PBEsol+DMFT run on PdCuAsO [P4/nmm], (100) surface, 5.8 Å film finished: Sommerfeld coefficient γ = 11.496 mJ/(mol K²)
PBEsol+DMFT run on Ti₆O [P-31m, No. 162], (11-20)-plane biaxial strain: -1% finished: Sommerfeld coefficient γ = 13.594 mJ/(mol K²)